Calculated properties

crystal, symmetry, functional, remark, result
Sr7W5O22, P-1, HSE, -, unit-cell volume 1079 Å³; number of formula units Z 2; volume per atom 15.87 Å³
Ba4Se3O, Pm-3m, GGA-PBEsol, -, unit-cell volume (Z = 1) 261.3 Å³
BiInF6, R-3, LDA, -, unit-cell volume (hexagonal axes) 341.4 Å³; number of formula units Z 3
LaCuOTe, P4/nmm, SCAN, -, unit-cell volume (8 atoms) 161.4 Å³; volume per atom 20.18 Å³
Cd2TeSe, P-4m2, PET-OMat-S (machine-learned potential), -, unit-cell volume 132.2 Å³; number of formula units Z 1; volume per atom 33.05 Å³
TaWO5, C2/c, MACE-MPA-0 (machine-learned potential), -, unit-cell volume 356.9 Å³; number of formula units Z 4
Cu2CdSiSe4, Pmn2_1, GGA-PBEsol, -, unit-cell volume (Z = 2) 350.5 Å³
GaSBr, Amm2, SevenNet-0+D3(BJ) (machine-learned potential), doubtful: it relaxed to a cell whose proportions differ from the given one's by over 8%, unit-cell volume (6 atoms) 168.1 Å³
Sr2Sn2As2P, C2/m, r2SCAN+rVV10, -, unit-cell volume (14 atoms) 404.5 Å³; volume per atom 28.89 Å³
Zr5Si3, I4/mcm, r²SCAN, -, unit-cell volume 607.7 Å³; number of formula units Z 4
Be2Zn2STe3, Cm, GGA-PBEsol, -, unit-cell volume (16 atoms) 361.8 Å³
Bi2I4O13, P212121, r2SCANh, -, unit-cell volume (Z = 4) 1202 Å³
In3ScN4, Pm, GGA-PBE, -, unit-cell volume 125.6 Å³; number of atoms in the cell 8; volume per atom 15.71 Å³
SnSi7, P3m1, r²SCAN, -, unit-cell volume 174.1 Å³; number of atoms in the cell 8
Ti3Ir2ZnGa2Al, Amm2, optB88-vdW, -, unit-cell volume (Z = 2) 275.4 Å³
FeCrO2(OH)2, Cc, r2SCAN+U, -, unit-cell volume 258.9 Å³; number of formula units Z 4; volume per atom 8.090 Å³
AgNiCu2, Cm, SevenNet-0 (machine-learned potential), -, unit-cell volume (8 atoms) 105.0 Å³
Rb2BrF, P4/nmm, r2SCAN+rVV10, -, unit-cell volume (8 atoms) 252.9 Å³; volume per atom 31.61 Å³
LiAsCO, Cmcm, HSE06+D3(BJ), -, unit-cell volume 274.1 Å³; number of atoms in the cell 16; volume per atom 17.13 Å³
Nb8AsP7, C2, GGA-PBE, -, unit-cell volume 518.4 Å³; number of formula units Z 2
Hg8VMo7O32, P2, r²SCAN, -, unit-cell volume (48 atoms) 656.6 Å³
MgInGaO4, P4_122, HSE, -, unit-cell volume (Z = 4) 314.4 Å³
L12 yttrium trialuminide, -, PET-OMat-S (machine-learned potential), -, unit-cell volume (Z = 1) 77.54 Å³; volume per atom 19.39 Å³
TlAg2RhO4, P-31m, HSE, -, unit-cell volume 343.4 Å³; number of atoms in the cell 24
SrCu2S2, I4/mmm, AM05, -, unit-cell volume 171.4 Å³; number of formula units Z 2
rock-salt lead selenide, -, GGA-PBE, -, unit-cell volume (8 atoms) 240.5 Å³
HfPtGe, P6_3mc, r²SCAN, -, unit-cell volume 105.7 Å³; number of atoms in the cell 6
In2Ag3Sn2, C2/m, GGA-PBE, -, unit-cell volume 320.9 Å³; number of atoms in the cell 14; volume per atom 22.92 Å³
Au2TcBr6, I4/m, r2SCAN+rVV10, -, unit-cell volume (18 atoms) 541.4 Å³; volume per atom 30.08 Å³
SrRhSn2, Cmcm, r²SCAN, -, unit-cell volume (Z = 4) 412.2 Å³
NbRu3, P6_3/mmc, GGA-PBEsol, -, unit-cell volume (Z = 2) 114.3 Å³; volume per atom 14.29 Å³
copper(I) telluride, Imm2, GGA-PBE, -, unit-cell volume 129.3 Å³; number of atoms in the cell 6